## Ti2NbAl3 (space group P-3m1)
LDA results
cell volume: 94.11 Å³
number of atoms in the cell: 6

## Pt2Al3 (space group P-3m1)
r²SCAN+D3(BJ)-ATM results
cell volume (5 atoms): 79.03 Å³

## NiCuSi2 (space group Pmn21)
PET-OMat-S (machine-learned potential) results
cell volume (Z = 2): 103.0 Å³

## MgTi3Ir4 (space group R-3m)
r2SCAN results
cell volume (hexagonal axes): 357.4 Å³
number of formula units Z: 3
volume per atom: 14.89 Å³

## CsLiTlBi (space group R3m)
MACE-MPA-0 (machine-learned potential) results
cell volume (hexagonal axes, 12 atoms): 465.7 Å³

## NiCu2Zn (space group P4/mmm)
CHGNet 0.3.0 (machine-learned potential) results
cell volume: 47.86 Å³
number of formula units Z: 1

## BeTiSe3 (space group Cmcm)
r²SCAN+rVV10 results
cell volume (Z = 4): 435.4 Å³

## InGaN2 (space group P3m1)
PET-OMat-S (machine-learned potential) results
cell volume: 166.8 Å³
number of formula units Z: 3

## GdLiS2 (space group R-3m)
r2SCAN results
cell volume (hexagonal axes, 12 atoms): 249.6 Å³

## mohite (Cu2SnS3)
PET-OMat-S (machine-learned potential) results
cell volume (24 atoms): 490.7 Å³
volume per atom: 20.45 Å³

## Cs3SrCa2F9 (space group P-3m1)
r2SCAN results
cell volume (Z = 1): 291.1 Å³
volume per atom: 19.41 Å³

## ScNi4Pb (space group Cmmm)
r2SCAN results
cell volume: 177.2 Å³
number of atoms in the cell: 12
volume per atom: 14.77 Å³